Ti6TaIr5 [Cmmm] was studied in r2SCAN, where its distance to the convex hull equals 26 meV atom⁻¹, its cohesive energy Ec equals 6.80 eV per atom, its density of states at the Fermi level equals 0.47 per eV per atom, its bare Sommerfeld coefficient equals 13.4 mJ/(mol K²), its density equals 13.09 g cm⁻³ and its formation energy per atom including spin-orbit coupling equals -0.823 eV per atom.
ZnSiAsP [Cc] was studied in r2SCAN, where its vibrational entropy S_vib at T = 50 K equals 8.8 J/(mol K), its vibrational entropy S_vib at T = 100 K equals 30.4 J/(mol K), its vibrational entropy S_vib at T = 200 K equals 72.0 J/(mol K), its vibrational entropy S_vib at T = 298 K equals 104.4 J/(mol K), its vibrational entropy S_vib at T = 600 K equals 168.8 J/(mol K) and its vibrational entropy S_vib at T = 1000 K equals 218.8 J/(mol K).
PbCoS2 [P4/nmm] (on the lattice of BaCoS2) was studied in PBEsol+DMFT, where its Sommerfeld coefficient γ equals 36.684 mJ/(mol K²).
Within r2SCAN, La4PdIn3 [P4/mmm] is found to have a distance to the convex hull of 54 meV atom⁻¹, a cohesive energy Ec of 4.04 eV per atom, a density of states at the Fermi level of 0.71 per eV per atom, a bare Sommerfeld coefficient of 13.44 mJ/(mol K²) and a density of 7.14 g cm⁻³.
Measurements on ZrAl3 (tetragonal, I4/mmm) find a linear thermal expansion coefficient of 12.1 10⁻⁶/K. Within PET-OMAD-S (machine-learned potential), zirconium trialuminide (ZrAl3) [R-3m] is found to have an average linear CTE at 300 K of 14.44 ppm/°C, a Grüneisen parameter at 300 K of 1.866, an isobaric heat capacity at 300 K of 92.24 J/(mol K) and an entropy S at T = 298.15 K of 103.60 J/(mol K).
Within PBEsol, copper germanide (Cu3Ge) [Pm-3m] is found to have a min. optical phonon freq. at Γ (imag. as negative) of 138.2 cm^-1, an average linear CTE at 300 K of 17.39 ppm/°C, a Grüneisen parameter at 300 K of 2.425, an isobaric heat capacity at 300 K of 99.80 J/(mol K) and an entropy S at T = 298.15 K of 141.32 J/(mol K).
BaSr5Ca6 [C2/m] was studied in r2SCAN, where its distance to the convex hull equals 31 meV atom⁻¹, its cohesive energy Ec equals 1.94 eV per atom, its density of states at the Fermi level equals 0.94 per eV per atom, its bare Sommerfeld coefficient equals 26.5 mJ/(mol K²) and its density equals 2.23 g cm⁻³.
YScPt2 [Amm2] was studied in r2SCAN, where its distance to the convex hull equals 61 meV atom⁻¹, its cohesive energy Ec equals 6.16 eV per atom, its density of states at the Fermi level equals 0.69 per eV per atom, its bare Sommerfeld coefficient equals 6.52 mJ/(mol K²), its density equals 10.65 g cm⁻³ and its formation energy per atom including spin-orbit coupling equals -1.250 eV per atom.
Within r2SCAN, La2RuGa [P2_1/m] is found to have a distance to the convex hull of 78 meV atom⁻¹, a cohesive energy Ec of 4.73 eV per atom, a density of states at the Fermi level of 0.78 per eV per atom, a bare Sommerfeld coefficient of 7.40 mJ/(mol K²) and a density of 7.25 g cm⁻³.
BaCu2Al [P63/mmc] was studied in r2SCAN, where its distance to the convex hull equals 0.0 meV atom⁻¹, its cohesive energy Ec equals 3.58 eV per atom, its density of states at the Fermi level equals 0.49 per eV per atom, its bare Sommerfeld coefficient equals 4.68 mJ/(mol K²) and its density equals 5.26 g cm⁻³.
VCr2Ga [Ama2] was studied in r2SCAN, where its distance to the convex hull equals 59 meV atom⁻¹, its cohesive energy Ec equals 3.71 eV per atom, its density of states at the Fermi level equals 0.52 per eV per atom, its bare Sommerfeld coefficient equals 4.88 mJ/(mol K²) and its density equals 6.64 g cm⁻³.
Within PET-OMAD-S (machine-learned potential), Ga3BP4 [Cm] is found to have an average linear CTE at 300 K of 4.271 ppm/°C, a Grüneisen parameter at 300 K of 0.613, an isobaric heat capacity at 300 K of 166.24 J/(mol K) and an entropy S at T = 298.15 K of 186.56 J/(mol K).
TiMnRh2 [P4/mmm] was studied in r2SCAN, where its distance to the convex hull equals 20 meV atom⁻¹, its cohesive energy Ec equals 5.44 eV per atom, its density of states at the Fermi level equals 0.24 per eV per atom, its bare Sommerfeld coefficient equals 2.24 mJ/(mol K²) and its density equals 8.94 g cm⁻³.
Within r2SCAN, MnCo5Ga4 [P4/mmm] is found to have a distance to the convex hull of 12 meV atom⁻¹, a cohesive energy Ec of 4.02 eV per atom, a density of states at the Fermi level of 0.35 per eV per atom, a bare Sommerfeld coefficient of 8.2 mJ/(mol K²) and a density of 8.92 g cm⁻³.
Within PBEsol+DMFT, CaNiGe [P4/nmm] is found to have a Sommerfeld coefficient γ of 6.297 mJ/(mol K²).
Within PBEsol+DMFT, CdPd5Zn2 [I4/mmm] is found to have a Sommerfeld coefficient γ of 4.392 mJ/(mol K²).
Within r2SCAN, CaLa2Pd2 [P4/mbm] is found to have a distance to the convex hull of 12 meV atom⁻¹, a cohesive energy Ec of 4.30 eV per atom, a density of states at the Fermi level of 0.81 per eV per atom, a bare Sommerfeld coefficient of 9.60 mJ/(mol K²) and a density of 6.50 g cm⁻³.
Within r2SCAN, Mg3Cu7Zn2 [R-3m] is found to have a distance to the convex hull of 40 meV atom⁻¹, a cohesive energy Ec of 3.05 eV per atom, a density of states at the Fermi level of 0.38 per eV per atom, a bare Sommerfeld coefficient of 10.8 mJ/(mol K²) and a density of 6.34 g cm⁻³.
Within r2SCAN, La5MgZn6 [Immm] is found to have a distance to the convex hull of 45 meV atom⁻¹, a cohesive energy Ec of 2.81 eV per atom, a density of states at the Fermi level of 0.73 per eV per atom, a bare Sommerfeld coefficient of 20.6 mJ/(mol K²) and a density of 6.16 g cm⁻³.
Within r2SCAN+rVV10, amorphous Ge9Se67S24 (remark: a learned potential made the glass) is found to have a vibrational entropy at 300 K of 4.88 k_B per atom and an E_ZPE of 30.0 meV atom⁻¹.
Nb3Ga2N [P4_132] was studied in r2SCAN, where its distance to the convex hull equals 0.0 meV atom⁻¹, its cohesive energy Ec equals 5.70 eV per atom, its density of states at the Fermi level equals 0.34 per eV per atom, its bare Sommerfeld coefficient equals 4.74 mJ/(mol K²) and its density equals 8.36 g cm⁻³.
Within PBEsol+DMFT, Gd2MnFe2 [Immm] (at 5 GPa) is found to have a Sommerfeld coefficient γ of 21.080 mJ/(mol K²).
Experiment gives Cu2O (Pn-3m) a heat capacity of 62.6 J/(mol K) (298.15 K). Experiment gives Cu2O (cubic, Pn-3m) a standard entropy of 92.9 J/(mol K) (298 K). Cu2O [C2/m] (element: Cu) was studied in harmonic phonons in HSE06 (as a correction to r2SCAN's), where its upper-to-lower edge frequency ratio of the lowest phonon band gap (HSE06, 1 if no gap) equals 1.3, its harmonic ZPVE at the HSE06 level equals 48.6 meV atom⁻¹, its vibrational entropy at 298 K (HSE06) equals 89.7 J/(mol K), its HSE06 harmonic constant-volume heat capacity CV at 298 K equals 62.7 J/(mol K), its mean vibration frequency ⟨ω⟩ of copper atoms at the HSE06 level equals 153 cm^-1 and its HSE06 mean force constant of Cu equals 147 N/m.
ZrTi2Pd9 [P4/mmm] was studied in r2SCAN, where its distance to the convex hull equals 16 meV atom⁻¹, its cohesive energy Ec equals 5.04 eV per atom, its density of states at the Fermi level equals 0.30 per eV per atom, its bare Sommerfeld coefficient equals 8.4 mJ/(mol K²) and its density equals 10.45 g cm⁻³.